We ran r2SCAN meta-GGA on BaMg₃GeN₄ (space group Cm) and found that its formation energy is -0.8 eV/atom.
When Ag₂HgSnTe₄ (space group I-42m) is calculated with r2SCAN meta-GGA, the formation energy is -0.2 eV/atom.
We ran r2SCAN meta-GGA on LaNbRh₂Bi₂ (space group Pmn2₁) and found that its formation energy is -0.6 eV/atom.
When Li₂PbMnCl₆ (space group R-3) is calculated with r2SCAN+rVV10, the formation energy is -1.8 eV/atom.
When BaLaSb (space group I4/mmm) is calculated with r2SCAN+rVV10, the formation energy is -1.1 eV/atom.
We ran rev-vdW-DF2 on Si₂₄OSe₄₇ (space group P1) and found that its formation energy is -0.4 eV/atom.
We ran r2SCAN meta-GGA on Be5Al6O14 (space group P21) and found that its formation energy is -3.1 eV/atom.
We ran TM on Pt₄Ni₃ (space group R3) (magnetic ordering: ferromagnetic) (remark: doubtful: it includes the strain energy of another functional's geometry) and found that its formation energy is 0.0 eV/atom.
We ran r2SCAN meta-GGA on Sc₄Co₂Sn₅ (space group P2/m) and found that its formation energy is -0.4 eV/atom.
When CoSiF₆·6H₂O (space group P-1) is calculated with r2SCAN+U+rVV10, the formation energy is -1.7 eV/atom.
When ZrWS₄ (space group P2/m) is calculated with r2SCAN+D3(BJ), the formation energy is -1.2 eV/atom.
We ran r2SCAN meta-GGA on Pd₆CuGa (space group P4/mmm) and found that its formation energy is -0.2 eV/atom.